Li$_{3}$CrMo$_{2}$O$_{6}$ (C2/m) was studied in LAK (remark: not the ground state; doubtful: it includes the strain energy of another functional's geometry), where its energy of mixing ΔE$_{mix}$ (reference states: LiMoO$_{2}$ and LiCrO$_{2}$, both in space group R-3m) equals 28.83 meV/atom.